Simulation summary

r2SCAN+SOC predicts that ReO3-type WO3 has a linear spin-splitting coefficient of the conduction band of 0.00 eV Å.